DFT results

| formula | symmetry | system | method | result |
|---|---|---|---|---|
| intermetallic Ta2W5 | R-3m | - | Eliashberg theory (on r²SCAN's linear response, with PBEsol's spin-orbit correction) | electronic heat capacity coefficient calculated with r2SCAN, after any correction for spin-orbit interaction 6.58 mJ/(mol K²); anisotropic Eliashberg Tc (r2SCAN, with any spin-orbit correction) 0.0 K; total EPC strength 0.16; superconducting transition temperature from isotropic Eliashberg theory 0.0 K; product λ⟨ω²⟩ of EPC constant and mean square phonon frequency in r2SCAN, with any SOC correction 61 meV²; r2SCAN logarithmically averaged phonon energy ħω_log, with the spin-orbit coupling correction if any 17.7 meV |
| intermetallic Y3ScCu4 | P4/mmm | - | r2SCAN | interband contribution to ε2 at 0.5 eV 63; interband contribution to ε2 at 0.75 eV 52; interband contribution to ε2 at 1 eV 31; interband contribution to ε2 at 1.25 eV 12; interband contribution to ε2 at 1.5 eV 6.9; interband contribution to ε2 at 2 eV 6.1 |
| PtPdAg4 | Pmmm | - | LDA | density of states N(E) averaged over approximately EF ± 0.2 eV 0.300 states/eV per atom |
| Li2Sn(OH)6·2H2O | P2_1/c | 300 K | r²SCAN+rVV10 | 50% thermal conductivity accumulation frequency at 100 nm grain size 68 cm-1; 90% thermal conductivity accumulation frequency at 100 nm grain size 197 cm-1 |